First-principles data

CsPbGaCl6 (space group P312); DFT-LDA; unit-cell volume 289.0 Å³; number of formula units Z 1
MgPb2SSe2 (space group P3m1); B3LYP (remark: doubtful: this method may have relaxed the cell to another structure than the given one); cell volume 164.7 Å³; number of formula units Z 1
SnPbSi (space group P3m1); DFT (PBEsol); unit cell volume 187.6 Å³; number of atoms in the cell 6
Cs2Pb2Cl3Br3 (space group Pmm2); DFT (PBEsol); unit cell volume 380.6 Å³; number of formula units Z 1
CaCu2Si (space group R-3m); HSE12s; conventional cell volume (hexagonal axes) 220.3 Å³; number of atoms in the cell 12
ZnAuAg2 (space group Pmm2); DFT (PBE); unit-cell volume (Z = 1) 68.29 Å³
LaGa(BO3)2 (space group R-3); DFT (r2SCAN); unit cell volume (hexagonal axes, Z = 3) 329.4 Å³; volume per atom 10.98 Å³
ordered TlInBr0.5Cl2.5 (space group P1); PET-OMAD-S (machine-learned potential); cell volume V (10 atoms) 316.0 Å³; volume per atom 31.60 Å³
CaGeSi3O9 (space group P-6c2); DFT (r2SCAN); volume of the conventional unit cell 338.2 Å³; number of formula units Z 2
TlCaF3 (space group Pm-3m); PET-OMat-S (machine-learned potential); unit cell volume 91.83 Å³; number of atoms in the cell 5; volume per atom 18.37 Å³
Cs2AgF5 (space group P4/mmm); DFT-LDA; unit cell volume 159.0 Å³; number of atoms in the cell 8
bcc K; LAK; unit cell volume (2 atoms) 146.9 Å³; volume per atom 73.45 Å³
HfTa2W4 (space group P1); DFT (r2SCAN); cell volume 1341 Å³; number of atoms in the cell 77
RbY5Te14 (space group C2/c); r2SCAN+rVV10; volume of the conventional unit cell 2605 Å³; number of atoms in the cell 80
MgZnO2 (space group Cmmm); PET-OMat-S (machine-learned potential); cell volume 205.9 Å³; number of formula units Z 4
V2In (space group I4/mmm); HISS; volume of the conventional unit cell (Z = 2) 93.16 Å³; volume per atom 15.53 Å³
Ba2Cu2S3 (space group C2/m); hybrid DFT (HSE06); unit-cell volume 366.4 Å³; number of formula units Z 2
TmCrO3 (space group Pnma); r2SCAN+U; unit cell volume (Z = 4) 212.6 Å³
Sb2OS2 (space group Cmc21); MACE-MPA-0+D3(BJ) (machine-learned potential); unit-cell volume (20 atoms) 424.0 Å³
TaNbO5 (space group Cm); DFT (r2SCAN) (remark: doubtful: it relaxed to a cell whose proportions differ from the given one's by over 8%); cell volume 241.9 Å³; number of atoms in the cell 14
Li2PbSn (space group F-43m); DFT (PBEsol); volume of the unit cell 377.0 Å³; number of formula units Z 4
MgCu4In (space group F-43m); DFT (PBEsol); unit cell volume (24 atoms) 336.6 Å³
beta-brass (CuZn) (space group Pm-3m); DFT (PBE); unit cell volume (Z = 1) 26.17 Å³
IrCo2 (space group C2/m); PET-OMat-S (machine-learned potential); volume of the unit cell (12 atoms) 146.5 Å³